formula; symmetry; method; remark; lattice thermal conductivity κ_⊥ (normal to c) at 300 K [W m⁻¹ K⁻¹]
SrPbTe2; R-3m, no. 166; PBEsol; doubtful; 1.939